- Ag2SbF8 (space group C2/m): r²SCAN+rVV10 elastic stiffness constant C46 1.7 GPa
- CaLa2TiO6 (space group R-3): r2SCAN elastic stiffness constant C11 241 GPa, elastic stiffness constant C12 99.9 GPa, elastic stiffness constant C13 69.7 GPa, elastic stiffness constant C33 218 GPa, elastic stiffness constant C44 37.6 GPa, elastic stiffness constant C14 -15.6 GPa
- CaLa2MgCo (space group P4/mmm): r2SCAN elastic stiffness constant C11 71.7 GPa, elastic stiffness constant C12 22.6 GPa, elastic stiffness constant C13 22.1 GPa, elastic stiffness constant C33 62.2 GPa, elastic stiffness constant C44 18.0 GPa, elastic stiffness constant C66 16.1 GPa
- YCu3Te3 (space group R-3): r2SCAN elastic stiffness constant C11 95.7 GPa, elastic stiffness constant C12 33.1 GPa, elastic stiffness constant C13 29.4 GPa, elastic stiffness constant C33 90.6 GPa, elastic stiffness constant C44 5.1 GPa, elastic stiffness constant C14 1.0 GPa